First-principles data

Q: What does PBE give for CsW2N6 (Fd-3m, #227)?
A: The volume of the conventional unit cell (72 atoms) is 1241 Å³.

Q: What does SOGGA11 give for LaScS2 (P4/mmm, #123)?
A: The cell volume is 85.15 Å³ and the number of formula units Z is 1.

Q: What does HISS give for L12 trinickel aluminide?
A: The cell volume V (Z = 1) is 43.99 Å³.

Task: estimate the r²SCAN+D3(BJ) result for Hf2SnSSe5 (Cm, #8).
Answer: cell volume (Z = 2) 456.8 Å³ and volume per atom 25.38 Å³

Q: What does r2SCAN give for GeSi3C4 (I-42m, #121)?
A: The conventional cell volume is 171.4 Å³ and the number of atoms in the cell is 16.

Q: What does r2SCAN give for LaAgSi (I41md)?
A: The volume of the unit cell (12 atoms) is 286.2 Å³.

Task: estimate the PET-OMAD-S (machine-learned potential) result for PtAu (P-6m2, #187).
Answer: unit cell volume (Z = 1) 31.97 Å³

Task: estimate the HSE06+D3 result for PbGe2I6 (P-31m).
Answer: unit-cell volume (9 atoms) 325.6 Å³

Q: What does HSEsol give for La2BeO4 (Pnma, #62)?
A: The cell volume V (28 atoms) is 415.5 Å³.

Q: What does PET-OMat-S (machine-learned potential) give for Zr3Ti6CN2 (C2/m, #12)?
A: The unit cell volume is 370.6 Å³ and the number of atoms in the cell is 24.

Q: What does r2SCAN give for InMo(BO3)2 (C2/c)?
A: The cell volume (80 atoms) is 820.8 Å³ and the volume per atom is 10.26 Å³.

Task: estimate the r²SCAN+SOC result for KNaCd2Bi2 (P4mm, #99).
Answer: volume of the conventional unit cell 191.8 Å³ and number of formula units Z 1

Task: estimate the r²SCAN+U+rVV10 result for BaSrNi2O6 (P-6m2, #187).
Answer: unit cell volume 123.9 Å³, number of formula units Z 1 and volume per atom 12.39 Å³

Q: What does HSE06 give for NbTiSi (I4/mmm, #139)?
A: The unit-cell volume (12 atoms) is 187.2 Å³ and the volume per atom is 15.60 Å³.

Q: What does r²SCAN+rVV10 give for Rb2Sb3 (Fmmm, #69)?
A: The unit cell volume (Z = 8) is 1661 Å³.

Q: What does PET-MAD-S 1.6+D3(BJ) (machine-learned potential) give for SrBiS2F (P4/nmm, #129)?
A: The conventional cell volume (10 atoms) is 225.9 Å³ and the volume per atom is 22.59 Å³.

Q: What does r²SCAN+D3(BJ) give for dry ice (carbon dioxide) (remark: doubtful: two programs disagree under rVV10)?
A: The volume of the conventional unit cell (Z = 4) is 166.0 Å³ and the volume per atom is 13.84 Å³.

Q: What does PET-OMAD-S+D3(BJ) (machine-learned potential) give for In4PAs3 (Amm2, #38)?
A: The unit cell volume (16 atoms) is 426.7 Å³.

Q: What does r2SCAN give for TaNb2VN4 (Pmm2, #25)?
A: The volume of the conventional unit cell (8 atoms) is 82.58 Å³.

Q: What does TM give for Zr2Si (dizirconium silicide) (P4/nmm, #129)?
A: The cell volume (6 atoms) is 115.8 Å³ and the volume per atom is 19.30 Å³.

Q: What does r²SCAN+D3(BJ) give for AuBiO2 (P21/m, #11)?
A: The unit cell volume (Z = 2) is 137.3 Å³ and the volume per atom is 17.16 Å³.

Q: What does optB88-vdW give for LiMgRh (P-6m2, #187)?
A: The conventional cell volume is 44.07 Å³ and the number of formula units Z is 1.

Q: What does r2SCAN give for TaW2N5 (C2/m, #12)?
A: The volume of the unit cell (32 atoms) is 375.7 Å³ and the volume per atom is 11.74 Å³.

Q: What does r2SCAN give for CuO (cupric oxide) (P3m1, #156)?
A: The unit cell volume (Z = 5) is 111.7 Å³ and the volume per atom is 11.17 Å³.

Task: estimate the MACE-MPA-0 (machine-learned potential) result for IrRu3Si4 (Pm, #6).
Answer: unit-cell volume 111.2 Å³ and number of formula units Z 1

Q: What does r2SCAN give for Mg2VN3 (P-1, #2)?
A: The cell volume is 116.4 Å³, the number of formula units Z is 2 and the volume per atom is 9.700 Å³.

Q: What does HSE06 give for Pd3Zn (R-3m, #166)?
A: The cell volume V (hexagonal axes) is 175.9 Å³ and the number of formula units Z is 3.

Task: estimate the MACE-MPA-0 (machine-learned potential) result for GaAs (gallium arsenide) (P63/mmc, #194).
Answer: unit cell volume (Z = 2) 78.01 Å³

Q: What does PET-OMAD-S (machine-learned potential) give for TaWAs4 (Cmmm, #65)?
A: The unit cell volume is 192.8 Å³ and the number of formula units Z is 2.

Task: estimate the PBE result for K3SbTe4 (R3c).
Answer: conventional cell volume (hexagonal axes, Z = 6) 1952 Å³ and volume per atom 40.68 Å³

Task: estimate the r2SCAN result for RbCuSe (P-6m2, #187).
Answer: unit cell volume 78.41 Å³ and number of atoms in the cell 3

Q: What does r2SCAN give for MnFe2Pt (P-6m2, #187) (remark: doubtful)?
A: The volume of the conventional unit cell (Z = 1) is 55.31 Å³.